Computed values

Sc2S3 in Immm was studied in r2SCAN+rVV10, harmonic, where its ω_upper/ω_lower of the lowest phonon gap (r2SCAN, 1 if none) equals 1, its r2SCAN ZPE equals 42.7 meV atom⁻¹ and its harmonic vibrational entropy at 298 K from r2SCAN equals 129.5 J/(mol K). Experimentally, Sc2S3 (Fddd) has a standard entropy of 29.5 cal/(mol K) (298 K).

fcc Ag was studied in DFT-PBEsol, where its direction-averaged CLTE at 300 K equals 16.66 ppm/°C, its mode-averaged Grüneisen parameter at T = 300 K equals 2.447, its heat capacity C_p at 300 K equals 25.31 J/(mol K) and its standard entropy at 298.15 K equals 41.19 J/(mol K). Measurements on it find a linear thermal expansion coefficient of 19 10⁻⁶/K (at STP), a Grüneisen parameter of 2.4 (fcc, 298 K, from expansion, compressibility and heat capacity), a heat capacity of 25.9 J/(mol K) (average value) and a standard entropy of 42.6 J/(mol K) (fcc, 298 K).

Within PET-OMAD-S (machine-learned potential), VTa2B6 in R-3m is found to have a direction-averaged CLTE at 300 K of 6.974 ppm/°C, a mode-averaged Grüneisen parameter at T = 300 K of 1.688, a heat capacity C_p at 300 K of 147.24 J/(mol K) and a standard entropy at 298.15 K of 127.62 J/(mol K).

KScO2 in R-3m was studied in PET-OMAD-S (machine-learned potential), where its lowest optical phonon frequency at Γ (imaginary shown as negative) equals 122.7 cm⁻¹, its direction-averaged CLTE at 300 K equals 13.09 ppm/°C, its basal-plane linear expansion coefficient α_⊥ at 300 K equals 12.35 ppm/°C, its linear thermal expansion coefficient parallel to the c axis at 300 K equals 14.58 ppm/°C, its mode-averaged Grüneisen parameter at T = 300 K equals 1.553 and its heat capacity C_p at 300 K equals 84.52 J/(mol K).

Sb2S3 in I-43d was studied in r2SCAN, harmonic, at constant volume, where its harmonic heat capacity at 298 K by r2SCAN equals 115.5 J/(mol K). Experimentally, Sb2S3 (black, Pnma) has a heat capacity of 28.6 cal/(mol K) (298 K).

Within self-consistent phonons (a learned potential corrected by r2SCAN, on DFT's structure as the potential relaxed it when warm), SrGaSiH in P3m1 (temperature: 300) is found to have a vibrational entropy at 300 K from SCPH with an r2SCAN-corrected machine-learning potential of 101.2 J/(mol K) and a SCPH stabilisation temperature with a machine-learned force field corrected to the r2SCAN level of 0.0 K.

Within DFT-PBEsol, ZnCu2Zr in Fm-3m is found to have a lowest optical phonon frequency at Γ (imaginary shown as negative) of 136.9 cm⁻¹, a direction-averaged CLTE at 300 K of 12.68 ppm/°C, a mode-averaged Grüneisen parameter at T = 300 K of 1.902, a heat capacity C_p at 300 K of 98.16 J/(mol K) and a standard entropy at 298.15 K of 143.68 J/(mol K).

L10 CuAu in P4/mmm was studied in PET-OMAD-S (machine-learned potential), where its lowest optical phonon frequency at Γ (imaginary shown as negative) equals 145.4 cm⁻¹, its direction-averaged CLTE at 300 K equals 16.95 ppm/°C, its mode-averaged Grüneisen parameter at T = 300 K equals 2.770, its heat capacity C_p at 300 K equals 50.32 J/(mol K) and its standard entropy at 298.15 K equals 81.38 J/(mol K). When CuAu (phase not stated) is measured, the heat capacity is 11.9 cal/(mol K) (298.15 K) and the standard entropy is 19.1 cal/(mol K) (298.15 K). When CuAu (ordered, face-centred tetragonal, P4/mmm) is measured, the linear thermal expansion coefficient is 13.3 10⁻⁶/K (293 K).

Pd2LuGe2 in I4/mmm (element: Ge) was studied in PBEsol, harmonic, at constant volume, where its constant-volume heat capacity at 298 K (PBEsol, harmonic approximation) equals 119.0 J/(mol K).

Within PET-OMAD-S (machine-learned potential), rock-salt SnTe is found to have a direction-averaged CLTE at 300 K of 16.92 ppm/°C, a mode-averaged Grüneisen parameter at T = 300 K of 1.671, a heat capacity C_p at 300 K of 50.46 J/(mol K) and a standard entropy at 298.15 K of 100.40 J/(mol K). Experimentally, it has a linear thermal expansion coefficient of 20.8 10⁻⁶/K (300 K), a heat capacity of 51.5 J/(mol K) (298.15 K) and a standard entropy of 101 J/(mol K) (298 K).

rhombohedral GeTe was studied in DFT-PBEsol, where its standard entropy at 298.15 K equals 89.00 J/(mol K). Experiment gives it a standard entropy of 88.9 J/(mol K) (trigonal, 298 K).

Be in P6_3/mmc was studied in DFT-PBE, where its lowest optical phonon frequency at Γ (imaginary shown as negative) equals 467.2 cm⁻¹, its direction-averaged CLTE at 300 K equals 10.18 ppm/°C, its basal-plane linear expansion coefficient α_⊥ at 300 K equals 11.24 ppm/°C, its linear thermal expansion coefficient parallel to the c axis at 300 K equals 8.052 ppm/°C, its mode-averaged Grüneisen parameter at T = 300 K equals 1.160 and its heat capacity C_p at 300 K equals 15.79 J/(mol K). Experiment gives it a linear thermal expansion coefficient of 11.4 10⁻⁶/K (298 K, grade I-70A), a linear thermal expansion coefficient of 12.3 10⁻⁶/K (hcp, in the basal plane, 293 K), a linear thermal expansion coefficient of 11 10⁻⁶/K (along c, 291 to 593 K, X-ray diffraction), a Grüneisen parameter of 1.16 and a heat capacity of 16.44 J/(mol K) (α, 298 K).

Within a learned potential, quasi-harmonic to first order, at constant pressure, on a structure that the potential relaxed and DFT didn't, BiYb2 in I4/mmm is found to have a heat capacity at constant pressure at 300 K by a learned potential of 75.6 J/(mol K).

Within PBEsol, harmonic, Zn2Cu2Y5Ca3 in P4/mmm (element: Ca) is found to have a top-to-bottom frequency ratio of the lowest-lying gap in the PBEsol phonon spectrum (1 when there is no gap) of 1, an E_ZPE from PBEsol phonons of 21.0 meV atom⁻¹, a phonon entropy at 298 K calculated with the PBEsol functional of 505 J/(mol K), an average Ca vibrational frequency (PBEsol) of 128 cm⁻¹ and a PBEsol average force constant of calcium of 43 N/m.

CaLi2F4 in I4/mmm was studied in r2SCAN, harmonic, where its ω_upper/ω_lower of the lowest phonon gap (r2SCAN, 1 if none) equals 1, its r2SCAN ZPE equals 55.3 meV atom⁻¹ and its harmonic vibrational entropy at 298 K from r2SCAN equals 146.3 J/(mol K).

ordered Mg2Sn0.5Si0.5 in P4/mmm was studied in DFT-PBEsol, where its direction-averaged CLTE at 300 K equals 15.21 ppm/°C, its mode-averaged Grüneisen parameter at T = 300 K equals 1.389, its heat capacity C_p at 300 K equals 70.59 J/(mol K) and its standard entropy at 298.15 K equals 90.33 J/(mol K).

KF in Fm-3m (at 5 GPa) was studied in DFT-PBEsol, where its direction-averaged CLTE at 300 K equals 17.22 ppm/°C, its mode-averaged Grüneisen parameter at T = 300 K equals 1.292, its heat capacity C_p at 300 K equals 47.00 J/(mol K) and its standard entropy at 298.15 K equals 59.00 J/(mol K). Measurements on KF (Fm-3m) at ambient pressure find a heat capacity of 49.04 J/(mol K) (298 K) and a standard entropy of 66.57 J/(mol K) (298 K). Measurements on KF (NaCl structure, Fm-3m) at ambient pressure find a Grüneisen parameter of 1.52 (from thermal data). Measurements on KF (rocksalt, Fm-3m) at ambient pressure find a linear thermal expansion coefficient of 31.2 10⁻⁶/K (293 K).

Within DFT-PBEsol, Al2InAs3 in P3m1 is found to have a standard entropy at 298.15 K of 189.96 J/(mol K).

Within DFT (LDA), CoBe5 in F-43m is found to have a lowest optical phonon frequency at Γ (imaginary shown as negative) of 302.7 cm⁻¹, a direction-averaged CLTE at 300 K of 10.43 ppm/°C, a mode-averaged Grüneisen parameter at T = 300 K of 1.411, a heat capacity C_p at 300 K of 102.24 J/(mol K) and a standard entropy at 298.15 K of 75.00 J/(mol K).

Within PBEsol, harmonic, at constant volume, Be2PdS3 in P-4m2 is found to have a constant-volume heat capacity at 298 K (PBEsol, harmonic approximation) of 115.8 J/(mol K).

Within r2SCAN+rVV10, harmonic, at constant volume, HoCsF4 in C2/m is found to have a harmonic heat capacity at 298 K by r2SCAN of 133.8 J/(mol K).

Within PET-OMAD-S (machine-learned potential), wurtzite ZnS in P63mc is found to have a standard entropy at 298.15 K of 58.72 J/(mol K). Measurements on ZnS (cubic, F-43m) find a standard entropy of 57.7 J/(mol K) (298 K).

AlRh2Nb in P4/mmm was studied in DFT-PBEsol, where its lowest optical phonon frequency at Γ (imaginary shown as negative) equals 135.4 cm⁻¹, its direction-averaged CLTE at 300 K equals 8.042 ppm/°C, its mode-averaged Grüneisen parameter at T = 300 K equals 2.062, its heat capacity C_p at 300 K equals 94.24 J/(mol K) and its standard entropy at 298.15 K equals 116.60 J/(mol K).

NbP4 in C2/c was studied in a learned potential, quasi-harmonic to first order, at constant pressure, on a structure that the potential relaxed and DFT didn't, where its heat capacity at constant pressure at 300 K by a learned potential equals 104.0 J/(mol K).